Calculations on Hf3TaN4 (Pmm2) (+2.25% uniaxial strain along [100], other dimensions held) with r²SCAN yield a density of states within about 0.2 eV of the Fermi energy of 0.309 states/eV per atom, a total energy per atom referenced to zero strain of 9.922 meV atom⁻¹ and a stress along the uniaxial loading direction (positive for tension) of 12.08 GPa.